| crystal | space group | theory | remark | result |
|---|---|---|---|---|
| Cr1 N3 Ti4 | P6₃/mmc, No. 194 | PBEsol | another spin order may be lower | net magnetic moment 2.27 μB/formula unit |
| Ba1 Bi2 Mg2 | Pnma, No. 62 | HSE06+D3 | - | net moment 0.00 μB/formula unit |
| As8 Be7 Mg5 | P4̄2m, No. 111 | r2SCAN+rVV10 | - | total spin moment 0.00 μB per formula unit |
| F3 Mn1 Na1 | Pm3̄m, No. 221 | WC | - | net magnetic moment 0.00 μB/formula unit |
| C3 Re2 Ta2 | R3̄m, No. 166 | r2SCAN | - | magnetic moment per formula unit 0.00 μB |
| Li1 Ni1 Si2 | Fm3̄m, No. 225 | PBE | - | net magnetisation 0.00 μB per formula unit |
| Ca1 Ni1 O2 | P4/mmm, No. 123 | TASK | - | magnetic moment 0.00 μB/formula unit |
| orthorhombic YMnO3 | Pnma | PBE+U | - | total spin moment 4.0 μB/formula unit |